Simulation summary

[r2SCAN] Sm5Pt2Te2 (Cmcm), temperature: 300: share of the heat-carrying phonons' scattering that is by four-phonon collisions at 300 K by the Boltzmann equation in r2SCAN = 8.4 %, free path beyond which half of the heat is carried at 300 K by the Boltzmann equation in r2SCAN = 7.5 nm, rise in the lattice thermal conductivity in r2SCAN at 300 K with one isotope of each element = 0.86 %